First-principles data

- CuF₄Pd (P2₁/c): r2SCAN+rVV10 E_form -1.57 eV per atom
- O₄RaSr (C2/m): r2SCAN+rVV10 E_form -2.04 eV per atom
- AlMoN₃Zr (I4mm): r2SCAN E_form -1.16 eV per atom
- Ge₃V₅ (I4/mcm): PBE+D3 E_form -0.43 eV per atom [experiment: formation enthalpy -331.8 kJ/mol, or -0.4299 eV/atom (tetragonal, 298 K)]
- ZnAlSb2 (I-42d): r2SCAN+rVV10 E_form -0.04 eV per atom
- PtS₆Zr₂ (P3̄m1): vdW-DF3-opt1 E_form -1.32 eV per atom
- HfTi2Ir (Immm): r2SCAN E_form -0.59 eV per atom
- B₂Ir₂Ni₃ (C2/m): r2SCAN E_form -0.17 eV per atom
- LiGa4GeO8 (R3m): r2SCAN E_form -1.93 eV per atom
- NiPd₅Ti₂ (I4/mmm): r2SCAN E_form -0.59 eV per atom
- AuCuSc₂Sn₂ (Pm): r2SCAN E_form -0.72 eV per atom
- NpO₄Rb (P2₁/c): r2SCAN E_form -2.62 eV per atom
- Au₂Ba₈O (C2/m): r2SCAN+rVV10 E_form -0.74 eV per atom
- Ca2AuZn6 (P-3m1): PBEsol E_form -0.31 eV per atom
- GaInO₃ (C2/c): r2SCAN E_form -1.99 eV per atom
- NpO₆PbRb (Imma): r2SCAN E_form -1.98 eV per atom